We ran DFT-r2SCAN on Ni3CuZn4 (I4/mmm, #139) and found that its colour CIELAB (L*) is 78, its colour CIELAB (a*) is 0.00, its colour CIELAB (b*) is 14 and its colour CIELAB (C*) is 14. When SrScGa2 (P4/mmm) is calculated with DFT-r2SCAN, the colour CIELAB (L*) is 80, the colour CIELAB (a*) is 1, the colour CIELAB (b*) is 2 and the colour CIELAB (C*) is 2.